- praseodymium vanadium oxide PrVO3 (Pm-3m): r2SCAN (remark: doubtful) cell volume V (5 atoms) 58.19 Å³
- CaLi2O4Si (I-42m): PBE cell volume V (16 atoms) 169.6 Å³, volume per atom 10.60 Å³